DFT results

Ta2Co/GaAs (100) interface
functional: r2SCAN
interface energy: 0.87 J/m²

monoclinic CdSO4·H2O [P21/c], Li_i
functional: r²SCAN with HSE06 band edges
remark: further charges may be stable
zero phonon line (hole capture at charge 0): 4.47 eV
relaxation energy (hole capture at charge 0): 1.90 eV
mean phonon energy (hole capture at charge 0): 61 meV
classical barrier to nonradiative capture (hole capture at charge 0): 0.87 eV
emission peak if radiative (hole capture at charge 0): 2.57 eV
emission width at 300 K (hole capture at charge 0): 0.88 eV